- Cu3ZnCo4O12 in Im-3: r²SCAN+U total density of states (TDOS) at EF 0.34 per eV per atom, γ_band 16.0 mJ/(mol K²), mass density 6.50 g/cc